DFT results

## Pb₃Sn₂S₄Se in R3m, (0001) in-plane biaxial strain of -0.8%
r²SCAN results
remark: doubtful: the cell's symmetry or starting geometry may have kept it from a lower structure
lattice parameter c: 52.03 Å

## AsO₂ in P1̄
r²SCAN+rVV10 results
energy above hull (E_hull): 21 meV atom⁻¹
cohesive energy: 4.18 eV per atom
mass per unit volume: 4.50 g/cm³

## ordered WS₁.₅Te₀.₅ in P3m1
rVV10 results
softest optical mode frequency at q = 0 (negative if unstable): 23.13 cm^-1

## CuPO₃F in P1̄
r²SCAN+U results
bulk modulus: 36 GPa